DFT results

| Formula | Space group | Case | Theory | Result |
|---|---|---|---|---|
| rhombohedral manganese disulphide | R3̄m | two-dimensional structure, 1-layer-thick film | rev-vdW-DF2 | DOS near E_F (about ±0.2 eV) 0.403 states/eV per atom; spin polarisation of the electronic states near the Fermi level -29.77 %; highest spin moment of any atom 2.708 Bohr magnetons |
| trigonal AsS₂ | P3̄m1 | - | HSE06+D3(BJ) | DOS near E_F (about ±0.2 eV) 0.303 states/eV per atom; average Fermi velocity 7.076 10⁵ m/s |
| Hf2Fe2In | P4/mbm | on the lattice of Ti2Fe2In | GGA-PBEsol | DOS near E_F (about ±0.2 eV) 0.867 states/eV per atom; spin polarisation of the electronic states near the Fermi level -23.55 %; highest spin moment of any atom 1.215 Bohr magnetons; magnetocrystalline anisotropy energy (positive for an easy axis) 0.042 meV/atom; magnetocrystalline anisotropy energy per unit volume (positive values favor an easy axis) 0.458 MJ/m³; orbital moment of the most magnetic element 0.057 Bohr magnetons |
| rhombohedral AgNiPt₂(112̄0) surface | R3̄m | 8.2 Å thin film | HSE | DOS near E_F (about ±0.2 eV) 0.283 states/eV per atom; spin polarisation of the electronic states near the Fermi level -42.17 %; highest spin moment of any atom 1.481 Bohr magnetons |